Calculated properties

Task: estimate the r²SCAN shifted to the HSE06 gap result for AcAgHg2F8 (I-4m2).
Answer: theoretical absorption edge offset above Eg 1.10 eV, optical absorption edge at 10 μm⁻¹ (direct transitions only) 5.65 eV, direct absorption coefficient at 589 nm 0.00 per μm and photovoltaic efficiency limit of a 0.5 μm film from direct optical transitions 2.4 %

Task: estimate the r²SCAN shifted to the HSE06 gap result for Ca2PoF2 (I4/mmm).
Answer: theoretical absorption edge offset above Eg 0.98 eV, optical absorption edge at 10 μm⁻¹ (direct transitions only) 3.07 eV, direct absorption coefficient at 589 nm 0.00 per μm and photovoltaic efficiency limit of a 0.5 μm film from direct optical transitions 4.1 %

Task: estimate the r²SCAN+rVV10 shifted to the HSE06 gap result for Cs3ErSc2Te6 (C2/m) (remark: 4f levels left out).
Answer: theoretical absorption edge offset above Eg 0.71 eV, optical absorption edge at 10 μm⁻¹ (direct transitions only) 2.49 eV, direct absorption coefficient at 589 nm 0.00 per μm and photovoltaic efficiency limit of a 0.5 μm film from direct optical transitions 10.0 %

Q: What does r²SCAN+rVV10 shifted to the HSE06 gap give for Ag2HgSiSe4 (I-42m)?
A: The theoretical absorption edge offset above Eg is 0.08 eV, the optical absorption edge at 10 μm⁻¹ (direct transitions only) is 2.18 eV, the direct absorption coefficient at 589 nm is 9.0 per μm and the photovoltaic efficiency limit of a 0.5 μm film from direct optical transitions is 27.4 %.

Q: What does r²SCAN+rVV10 shifted to the HSE06 gap give for Ba8RhP3Br4 (R-3m)?
A: The theoretical absorption edge offset above Eg is 0.15 eV, the optical absorption edge at 10 μm⁻¹ (direct transitions only) is 2.15 eV, the direct absorption coefficient at 589 nm is 5.2 per μm and the photovoltaic efficiency limit of a 0.5 μm film from direct optical transitions is 19.8 %.

Task: estimate the r²SCAN shifted to the HSE06 gap result for Li2CuNbS4 (Pmn21).
Answer: theoretical absorption edge offset above Eg 0.00 eV, optical absorption edge at 10 μm⁻¹ (direct transitions only) 2.54 eV, direct absorption coefficient at 589 nm 0.00 per μm and photovoltaic efficiency limit of a 0.5 μm film from direct optical transitions 13.3 %

Task: estimate the r²SCAN shifted to the HSE06 gap result for SrPbCdO4 (P2/m).
Answer: theoretical absorption edge offset above Eg 0.43 eV, optical absorption edge at 10 μm⁻¹ (direct transitions only) 3.11 eV, direct absorption coefficient at 589 nm 0.00 per μm and photovoltaic efficiency limit of a 0.5 μm film from direct optical transitions 10.2 %

Q: What does r²SCAN shifted to the HSE06 gap give for La4N2Se2S (C2/m)?
A: The theoretical absorption edge offset above Eg is 0.57 eV, the optical absorption edge at 10 μm⁻¹ (direct transitions only) is 3.50 eV, the direct absorption coefficient at 589 nm is 0.55 per μm and the photovoltaic efficiency limit of a 0.5 μm film from direct optical transitions is 15.1 %.

Task: estimate the r²SCAN+U shifted to the HSE06 gap result for KNa2LiFe2Ti2Si8O24 (Cc).
Answer: theoretical absorption edge offset above Eg 0.16 eV, optical absorption edge at 10 μm⁻¹ (direct transitions only) 3.29 eV, direct absorption coefficient at 589 nm 0.00 per μm and photovoltaic efficiency limit of a 0.5 μm film from direct optical transitions 4.5 %

Task: estimate the r²SCAN+rVV10 shifted to the HSE06 gap result for Na2PbNpCl8 (P2/m).
Answer: theoretical absorption edge offset above Eg 0.09 eV, optical absorption edge at 10 μm⁻¹ (direct transitions only) 3.89 eV, direct absorption coefficient at 589 nm 0.00 per μm and photovoltaic efficiency limit of a 0.5 μm film from direct optical transitions 11.4 %

Q: What does r²SCAN shifted to the HSE06 gap give for Li2PuCl6 (P4_2/mnm)?
A: The theoretical absorption edge offset above Eg is 0.19 eV, the optical absorption edge at 10 μm⁻¹ (direct transitions only) is 4.57 eV, the direct absorption coefficient at 589 nm is 0.00 per μm and the photovoltaic efficiency limit of a 0.5 μm film from direct optical transitions is 7.6 %.

Task: estimate the r²SCAN+rVV10 shifted to the HSE06 gap result for K2ZnSnTe4 (I-42m).
Answer: theoretical absorption edge offset above Eg 0.86 eV, optical absorption edge at 10 μm⁻¹ (direct transitions only) 2.36 eV, direct absorption coefficient at 589 nm 0.61 per μm and photovoltaic efficiency limit of a 0.5 μm film from direct optical transitions 11.1 %

Q: What does r²SCAN shifted to the HSE06 gap give for TaNbRh2Sn2 (Pm)?
A: The theoretical absorption edge offset above Eg is 0.34 eV, the optical absorption edge at 10 μm⁻¹ (direct transitions only) is 2.12 eV, the direct absorption coefficient at 589 nm is 9.4 per μm and the photovoltaic efficiency limit of a 0.5 μm film from direct optical transitions is 21.5 %.

Q: What does r²SCAN+rVV10 shifted to the HSE06 gap give for Ba2MgSb2 (Cmc21)?
A: The theoretical absorption edge offset above Eg is 0.29 eV, the optical absorption edge at 10 μm⁻¹ (direct transitions only) is 2.14 eV, the direct absorption coefficient at 589 nm is 8.5 per μm and the photovoltaic efficiency limit of a 0.5 μm film from direct optical transitions is 23.3 %.

Task: estimate the r²SCAN+U shifted to the HSE06 gap result for Cu3Co3Te2O16 (P1).
Answer: theoretical absorption edge offset above Eg 0.05 eV, optical absorption edge at 10 μm⁻¹ (direct transitions only) 1.63 eV, direct absorption coefficient at 589 nm 23 per μm and photovoltaic efficiency limit of a 0.5 μm film from direct optical transitions 29.6 %

Q: What does r²SCAN shifted to the HSE06 gap give for SrAlGeH (P3m1)?
A: The theoretical absorption edge offset above Eg is 0.56 eV, the optical absorption edge at 10 μm⁻¹ (direct transitions only) is 2.30 eV, the direct absorption coefficient at 589 nm is 7.5 per μm and the photovoltaic efficiency limit of a 0.5 μm film from direct optical transitions is 16.8 %.